First-principles data

1. orthorhombic CoHfAs (space group Pnma): r²SCAN net magnetic moment 0.00 μB/formula unit
2. orthorhombic TiMgCl3 (space group Cmcm): PBEsol (remark: another spin order may be lower) net magnetic moment 2.95 μB/formula unit
3. ilmenite-type SnMnO3: r2SCANh net magnetic moment 0.00 μB/formula unit
4. trigonal NiMnAs2 (space group P-3m1): optB88-vdW (remark: not the ground state) net magnetic moment 2.37 μB/formula unit
5. orthorhombic FeNdBaO4 (space group Pnma): r2SCAN+U (remark: 4f moments left out) net magnetic moment 0.00 μB/formula unit
6. hexagonal AlSc7 (space group P-6m2): r²SCAN net magnetic moment 3.07 μB/formula unit
7. NaBeAs (space group P63/mmc): r²SCAN net magnetic moment 0.00 μB/formula unit
8. orthorhombic MnLa4NaO8 (space group Cmmm): PBE+U net magnetic moment 0.00 μB/formula unit
9. rhombohedral OsRbF6 (space group R-3): r²SCAN (remark: other calculations of this phase find no net moment) net magnetic moment 3.00 μB/formula unit
10. monoclinic TcAc2O6 (space group P2_1/c): r²SCAN net magnetic moment 1.00 μB/formula unit
11. rhombohedral MnNiF6 (space group R-3): r2SCAN+U net magnetic moment 5.00 μB/formula unit
12. La4AgGa2 (space group R-3m): r²SCAN net magnetic moment 0.95 μB/formula unit
13. RbSrThF7 (space group P21/m): r²SCAN net magnetic moment 0.00 μB/formula unit
14. spinel Rh2CoO4: r2SCAN+U net magnetic moment 0.00 μB/formula unit
15. Zn2GeSe4 (space group I-42m): r²SCAN net magnetic moment 0.00 μB/formula unit
16. Cs2NiTe2 (space group Cmmm): r2SCAN+rVV10 net magnetic moment 0.00 μB/formula unit
17. rhombohedral SiP2O7 (space group R-3): r²SCAN net magnetic moment 0.00 μB/formula unit
18. hexagonal Ni6PdCo (space group P-6m2): OFR2 (remark: another spin order may be lower) net magnetic moment 5.95 μB/formula unit
19. cubic MoNiSr2O6 (space group Fm-3m): r2SCAN+U net magnetic moment 0.00 μB/formula unit
20. FeCo4Ni8 (space group I4/m): r²SCAN net magnetic moment 16.1 μB/formula unit
21. tetragonal ZnRuMn2C (space group P4/mmm): vdW-DF-cx (remark: not the ground state) net magnetic moment 3.97 μB/formula unit
22. CaCoH3 (space group Pm-3m): PBEsol net magnetic moment 0.00 μB/formula unit
23. cubic Fe3V (space group Pm-3m): PBEsol (remark: doubtful; another spin order may be lower) net magnetic moment 2.68 μB/formula unit
24. Co4Pt4Ni (space group I4/mmm): PBEsol net magnetic moment 8.86 μB/formula unit